Al3PtFe2 (P4/mmm); PBEsol; net magnetic moment 0.37 μB/formula unit